Simulation summary

monoclinic zinc tungstate (space group P2/c) was studied in r2SCANh, where its calculated band gap equals 4.20 eV. Within r²SCAN, Ni2PdSi4 (space group R-3m) is found to have a shear modulus of 70.4 GPa, an E of 186 GPa, a Poisson's ratio (μ) of 0.32, a density ρ of 5.88 g/cm^3, an inverse volume compressibility of 170 GPa and a universal anisotropy of 0.76.